First-principles data

Compound & Symmetry & System & Theory & Remark & Result \\
\hline
ordered Cd$_{0.25}$Zn$_{0.75}$O & R$\bar{3}$m, #166 & +2% biaxial strain in the (0001) plane & HSE & - & strong-absorption edge at α = 10 × 10⁴ cm⁻¹ 3.585 eV; R at 589 nm 14.04 %; n at 589 nm 2.199; imaginary part of the refractive index at 589 nm 0.001; n at 193 nm 2.244; imaginary part of the refractive index at 193 nm 0.682 \\
Pd$_{5}$SnSi & P4/mmm, #123 & - & r²SCAN & - & unscreened intraband plasma energy 3.57 eV; smallest principal value of unscreened ħω_p 3.49 eV; quasi-static Q$_{LSPR}$ (−ε$_{1}$/ε$_{2}$) at 633 nm 0.38; percentage of solar radiation absorbed by an opaque slab 35 %; light transmittance τ$_{v}$ of a 10 nm layer 22 %; width of the hyperbolic frequency range 0.00 eV \\
Ni$_{4}$Ir$_{2}$Pt$_{3}$ & C2/m, #12 & - & r²SCAN & - & mean atoms-in-molecules (AIM) basin volume for Ni 10.3 Å3; mean atoms-in-molecules (AIM) basin volume for Ir 14.9 Å3; mean atoms-in-molecules (AIM) basin volume for Pt 16.1 Å3 \\
Mg$_{4}$CdZnO$_{6}$ & C2/m, #12 & neutral antisite cadmium on the zinc sublattice, 48-atom cell, from the pure elements & r2SCAN+D4 & - & E$_{f}$ 0.79 eV \\
CaCo$_{3}$Rh$_{4}$O$_{12}$ & Im$\bar{3}$, #204 & - & r2SCAN+U & - & mass per unit volume 6.71 g/cm^3 \\
La2O3 & P-3m1 & Ni migration by the interstitial mechanism, hexagonal, charge +2, unpaired electrons: 2 & r²SCAN & The lowest form's or the saddle's largest moves, in the smaller cell and then in HSE06, add up to over 0.8 Å, so HSE06's value is less sure & migration energy for two-dimensional diffusion in the (0 0 1) plane 1.07 eV; upper-bound estimate of the three-dimensional migration energy barrier 2.01 eV \\
Th3P4-type La$_{3}$Te$_{4}$ & - & - & r2SCAN0 & - & ΔE$_{f}$ -2.01 eV atom⁻¹ \\
Ir$_{2}$CoGa & P4/mmm, #123 & - & r²SCAN & not the ground state & mean density of states in a window of roughly ±0.2 eV centred on E$_{F}$ 0.502 states/eV per atom; Fermi-surface average of v$_{F}$ 4.246 10⁵ m/s; spin polarization near E$_{F}$ -53.46 %; maximum spin magnetic moment on a single atom 2.362 μ_B \\
Sr$_{2}$Pt$_{4}$Zn$_{3}$Ge & P$\bar{4}$m2, #115 & - & r²SCAN & - & single-crystal elastic constant C11 136 GPa; single-crystal elastic constant C12 65.5 GPa; single-crystal elastic constant C13 99.5 GPa; single-crystal elastic constant C33 139 GPa; single-crystal elastic constant C44 33.4 GPa; single-crystal elastic constant C66 12.9 GPa \\
SrAgSnTe$_{3}$ & P2$_{1}$/m, #11 & - & r2SCAN+rVV10 & - & 4d orbital population per Ag atom (occupied states) 9.9; centroid of the occupied Ag 4d PDOS (E$_{F}$ = 0) -4.34 eV; 5s orbital population per Sn atom (occupied states) 1.7; centroid of the occupied Sn 5s PDOS (E$_{F}$ = 0) -6.41 eV; 5p orbital population per Sn atom (occupied states) 2.0; 5s orbital population per Te atom (occupied states) 1.8 \\
Au$_{2}$GeSb & Pmmn, #59 & - & r²SCAN & - & size of the Sb NMR quadrupolar coupling C$_{Q}$ 45.7 MHz; highest nuclear quadrupole resonance frequency of antimony 13.3 MHz \\
Ag$_{2}$AuSnSe$_{4}$ & I$\bar{4}$2m, #121 & - & r2SCAN+rVV10 & - & intraband plasma frequency 2.59 eV; v$_{F}$,rms 3.39 ×10⁵ m/s; ρ·λ 27.0 ×10⁻¹⁶ Ω m²; lowest plasma frequency ω$_{p}$ 2.54 eV; Drude plasma energy (maximum over directions) 2.61 eV; ρ × λ (best axis) 25.8 ×10⁻¹⁶ Ω m² \\
Y$_{2}$Pd$_{2}$Al & Immm, #71 & - & r²SCAN & - & computed bandgap energy 0.00 eV \\
La2Cu4AgAl3 & P-4m2 & - & r²SCAN & - & 4d orbital population per Ag atom (occupied states) 9.8; centroid of the occupied Ag 4d PDOS (E$_{F}$ = 0) -5.25 eV; 3p orbital population per Al atom (occupied states) 2.5; centroid of the occupied Al 3p PDOS (E$_{F}$ = 0) -2.27 eV \\
TiRuFeGe & F$\bar{4}$3m, #216 & +1.5% uniaxial strain along [001] & HISS & - & computed bandgap energy 1.67 eV \\
ordered CdSe$_{0.5}$S$_{0.5}$ & P3m1, #156 & - & r²SCAN & - & mass per unit volume 5.15 g/cm^3; energy above the lowest-energy combination of other phases 8 meV atom⁻¹; cohesive energy 2.69 eV atom⁻¹ \\
VPd$_{9}$Al$_{2}$ & P4/mmm, #123 & - & r²SCAN & - & density of states at the Fermi level 0.58 per eV per atom \\
LiBa$_{2}$GaS$_{4}$ & P2$_{1}$/m, #11 & (10$\bar{4}$)-oriented surface, a half layer of LiBa$_{2}$GaS$_{4}$ termination above LiBa$_{2}$GaS$_{4}$, from the bulk band edges & HSE & - & surface electron affinity 1.88 eV \\
Y$_{3}$AlC$_{3}$ & Pmma, #51 & - & r2SCAN+rVV10 & - & R(450 nm) 40 %; R(550 nm) 41 %; R(633 nm) 40 %; R(650 nm) 40 % \\
BaLaAuS$_{2}$Se & Cmcm, #63 & - & r²SCAN & - & atomic volume 27.5 A^3/atom \\
Al1 Bi1 Hf2 Pd2 & I-42d & negative charge carriers (e⁻) & HSE06 with spin–orbit coupling & - & (S²σ/τ)_max at T = 300 K subject to abs(S) ≥ 100 μV/K 9.8 ×10¹⁰ W/(m K² s) \\
C13H12ClNO2 & P-1 & - & r2SCAN+rVV10 shifted to the HSE06 gap & - & direct absorption onset at α = 1 μm⁻¹ 3.81 eV; computed energy difference ΔE (absorption onset minus band gap) 0.04 eV; direct absorption onset at α = 10 μm⁻¹ 3.97 eV; α$_{dir}$(589 nm) 0.00 per μm; limiting efficiency of a 0.5-micrometre-thick solar cell based on the direct absorption spectrum 0.2 % \\
Pd$_{4}$Pt$_{7}$Sb & C2/m, #12 & - & r²SCAN & - & mean Bader effective charge Q$_{B}$ of Pd 0.07 e; mean Bader effective charge Q$_{B}$ of Pt -0.18 e; mean Bader effective charge Q$_{B}$ of Sb 0.99 e \\
ordered CdTe$_{0.75}$Se$_{0.25}$ & R3m, #160 & cadmium vacancy defect, site 3a at 0 0 0.49, in the growth that favours it most & r2SCAN+rVV10 with HSE06 band edges & - & defect formation energy at mid-gap 1.33 eV \\